DFT results

[HSE06] Tl3CuO2 [No. 58]: calculated band gap E_g = 0.7 eV
[r²SCAN+rVV10] amorphous Al36Si28Ti22Y14 oxide (remark: a learned potential made the glass): material density = 3.397 g/cc, elastic modulus = 107.494 GPa, average number of nearest neighbors per cation = 4.921, average bond length = 1.900 Å, ΔE_f = -3.247 eV/atom
[r2SCAN] TaW [No. 74] (remark: metallic, and in good metals electrons carry most of the heat): carrier thermal conductivity at 300 K according to the Wiedemann–Franz law = 89 W/(m·K), ratio of bulk modulus to shear modulus = 2.78, longitudinal speed of sound = 4.58 km s⁻¹, transverse elastic wave velocity v_t = 2.26 km s⁻¹, average sound speed v_avg = 2.53 km s⁻¹, Debye temperature θ_D = 294 K, κ_L,min = 0.77 W/(m·K)
[r²SCAN+U] GeVO4 [I-4]: first moment of the normalized germanium partial phonon density of states = 283 cm⁻¹, first moment of the normalized vanadium partial phonon density of states = 353 cm⁻¹, first moment of the normalized oxygen partial phonon density of states = 452 cm⁻¹
[r²SCAN+rVV10] PdAu3 [No. 194] (remark: doubtful): density of states within about 0.4 eV of the Fermi energy = 0.327 states/eV per atom
[SevenNet-0 (machine-learned potential)] La2CdO4 [No. 64]: formation energy per atom = -2.6 eV/atom
[HSE06+SOC] Pb3ZrTi2O9 [No. 8], mobile holes (h⁺): absolute Seebeck coefficient S(T = 300 K) at doping level N = 1e+18 cm⁻³ = 493 μV/K, absolute Seebeck coefficient S(T = 300 K) at doping level N = 1e+19 cm⁻³ = 297 μV/K, absolute Seebeck coefficient S(T = 300 K) at doping level N = 1e+20 cm⁻³ = 120 μV/K, absolute Seebeck coefficient S(T = 300 K) at doping level N = 1e+21 cm⁻³ = 26 μV/K
[r2SCAN] U2PdGa3 [P63/mmc] (remark: the magnetic order is undecided): largest atom-resolved magnetic moment = 1.67 Bohr magnetons, magnetisation μ_0M = 0.00 T, magnitude of the spin polarization at the Fermi level = 0.00 %, min(E_non-FM) − E_FM = -4 meV per magnetic atom
[r2SCAN] Pd4Sb [No. 2]: (ρλ)_max (worst transport axis) = 16.4 ×10⁻¹⁶ Ω m²
[r²SCAN+rVV10, against HSE06's band edges] Ag2HgSiTe4 [I-42m], Co on Ag's site: donor energy level below the bottom of the conduction band = 0.22 eV, deepest defect transition level, from the nearer of the VBM and CBM = 0.22 eV, photon energy ħω_max at the maximum of the defect emission band = 0.31 eV, classical energy barrier to non-radiative capture at the defect = 0.15 eV
[r2SCAN] Y6RuSe5 [No. 12]: logarithmic volume derivative of the magnetic moment = 1.57
[r2SCAN] K2SrCd2Te4 [No. 12], -2.4% isotropic strain within the (010) plane: volume = 35 Å^3/atom
[r2SCAN] Ba2PbZr3O9 [No. 5], +2.4% isotropic strain within the (100) plane (remark: doubtful): reciprocal of the direction-averaged inverse hole effective mass = 1.172 m₀
[r2SCAN] VMn3Co4 [I4/mmm]: ε″ (interband, 3 eV) = 23, ε″ (interband, 5 eV) = 8.1
[r²SCAN+U] SrMn4O8 [No. 166]: volume = 14 Å^3/atom
[r2SCAN] LiGaO2 (0 1 1) [No. 33]: surface energy per unit area = 1.5 J m-2
[r2SCAN] Ti4Ni2C [Fd-3m]: reflectance dip wavelength = 650 nm, reflectivity at the bottom of the spectral dip = 44 %
[r2SCAN] HfZr2SnO8 [No. 111]: D_calc = 7.524 g/cc, mean nearest-neighbour distance = 2.061 Å, lattice parameter a = 5.120 Å, lattice parameter c = 5.116 Å, average distance from the Sn site to its 4 nearest neighbors = 1.971 Å
[r²SCAN+rVV10] Cs3Pb2SnCl9 [No. 164]: density of states effective mass for electrons = 0.92 m₀, CB effective density of states at 300 K = 2.2e+19 per cm³, CB1–CB2 separation = 0.00 eV, effective mass (holes) = 0.18 m₀, DOS effective mass m*_DOS (holes) = 0.17 m₀, VB effective density of states at 300 K = 1.8e+18 per cm³
[HSE06] Mg5MnPt6 [Immm] (remark: not the ground state): formation energy per atom = -1.0 eV/atom
[r²SCAN+rVV10] C10H2F6 [No. 14]: volume = 11 Å^3/atom
[r²SCAN+rVV10] InSAt [No. 14]: calculated minimum vertical gap between the valence and conduction bands = 1.64 eV, bandgap calculated with spin–orbit coupling (SOC) = 0.99 eV, calculated smallest same-k valence-to-conduction gap with SOC = 0.99 eV
[r2SCAN] MgHfZn [No. 129]: volume = 19 Å^3/atom
[r2SCAN] BaPb6Sn2 [No. 123]: magnetic moment = 0.0 μB per atom